{"formula": "Mg3P2", "sg": "No. 167", "xc": "G₀W₀@r2SCAN", "smallest direct energy gap from single-shot GW with r²SCAN orbitals and eigenvalues [eV]": 2.40, "ΔE_g (direct minus fundamental, G0W0 from r²SCAN) [eV]": 0.00, "observed": "Mg3P2 (Ia-3): band gap 1.6 eV (approximate value)"}